1. In2CuGeO6 (Pmmn): r2SCAN heat of formation -1.6 eV atom⁻¹